* δ-CsPbI3 (Pnma, orthorhombic), structure from r2SCAN with the rVV10 vdW correction: DD-r²SCANH with spin-orbit coupling calculated band gap 3.2 eV
* La3Ce2NpN6 (C2/m): r2SCAN calculated band gap 0.0 eV
* orthorhombic TiNiSi (Pnma): AM05 calculated band gap 0.0 eV
* Li2NiMnTi2O8 (C2/m): r²SCAN+U net spin moment 0.0 μB/atom
* Nb2VAu2 (I4/mmm): MACE-MPA-0 (machine-learned potential) elastic modulus C44 50.93 GPa, isotropic Poisson ratio (VRH) 0.371, longitudinal wave speed c_L in a polycrystal 4.303 km/s, aggregate shear-wave velocity V_S 1.948 km/s, Debye temperature derived from elastic moduli 253.6 K
* film of PtCoO2 (0001) [R-3m] on ZnS (111)B [F-43m], fit 2: r²SCAN+rVV10 minimum distance across the interface d_min 2.32 angstrom, interface dipole potential step ΔV -0.294 eV
* LiGe (Cmcm, orthorhombic): r2SCAN modulus of elasticity in shear 21 GPa, Young's modulus E 53 GPa
* K2NbBr2Cl4 (C2/m, monoclinic): r²SCAN+rVV10 effective hole mass along a direction tilted 14° from the normal to the b–c plane 1.4 m_e, m*_h,b 2.0 m_e, effective mass of holes at 14° to the c-axis 2.6 m_e
* LiMn3(HSeO3)6(SeO3)2 (R-3, rhombohedral), absolute temperature 300 K: r²SCAN+U lattice thermal conductivity (k_L) 1.3 W m-1 K-1, lattice thermal conductivity without isotope scattering 1.3 W m-1 K-1, κ_L at 100 nm grain size 1.2 W m-1 K-1, lattice thermal diffusivity 0.60 mm²/s, C_V 2.17 MJ/(m³ K)
* Ca3Cu2Zn2As4 (P-3m1, trigonal): r2SCAN 3d orbital population per Cu atom (occupied states) 9.8, VBM-referenced center of mass of the occupied Cu 3d partial DOS -3.54 eV, 3d orbital population per Zn atom (occupied states) 10, VBM-referenced center of mass of the occupied Zn 3d partial DOS -8.18 eV, 4s orbital population per As atom (occupied states) 1.8, VBM-referenced center of mass of the occupied As 4s partial DOS -11.77 eV
* MgNiPtZn (F-43m, cubic), using the MgIrPtZn cell parameters: r2SCAN (remark: doubtful: the cells may be in different spin or electronic states, so their differences needn't come from the stated change) net spin moment 0.1 μB/atom
* AuInSe2 (I-42m): HSE06 calculated band gap 2.3 eV
* ordered Hg0.5Cd0.5Br2 (P-4m2, tetragonal): HSE06 calculated band gap 2.9 eV
* film of BaF2 (110) [Fm-3m] on RuSb2 (110) [Pnnm]: r²SCAN+rVV10 interfacial work of separation 0.379 J m⁻², minimum distance across the interface d_min 2.11 angstrom, interface dipole potential step ΔV -1.28 eV
* Ca4Ag4Bi3Sb (I4mm, tetragonal): PET-OMAD-S (machine-learned potential) mean atomic volume 26 Å^3/atom
* CsAlTe2 (C2/c): r2SCAN bulk elastic modulus 19 GPa